Computed values

DFT-r2SCAN predicts that TlCuPu2S4 [Cmcm] has an E_form of -1.5 eV per atom.
DFT-r2SCAN gives Sc3AlO [Cmmm] an E_form of -1.5 eV per atom.
DFT-r2SCAN predicts that Nb4O5 [Cmmm] has an E_form of -2.4 eV per atom.
rev-vdW-DF2 predicts that monoclinic WO2 [P21/c] has an E_form of -2.1 eV per atom. In the lab, it shows a formation enthalpy of -587 kJ/mol.
DFT-r2SCAN gives the random-alloy phase of (Gd0.375Bi0.625)2Sn2O7 [Fd-3m] (remark: The cell didn't keep the structure that is given, since the atoms of one kind of site moved 0.25 Å together, so its values are those of a distorted form) an E_form of -2.1 eV per atom.
MS1 predicts that Ca6SnO8 [Fm-3m] has an E_form of -2.8 eV per atom.
r2SCAN+rVV10 gives EuAu3(CN)6·3H2O [P63/mcm] an E_form of -0.4 eV per atom.
DFT-r2SCAN gives YMnNi4 [F-43m] an E_form of -0.3 eV per atom.
DFT-PBEsol gives In3AlP2N2 [Pmm2] an E_form of -0.2 eV per atom.
rVV10 predicts that Sn2ZrS4Se2 [P3m1] has an E_form of -0.8 eV per atom.
r2SCAN+rVV10 predicts that TlAgSr2Br6 [R3] has an E_form of -1.7 eV per atom.
DFT-r2SCAN gives Ca2Ru2As2N [C2/m] an E_form of -0.8 eV per atom.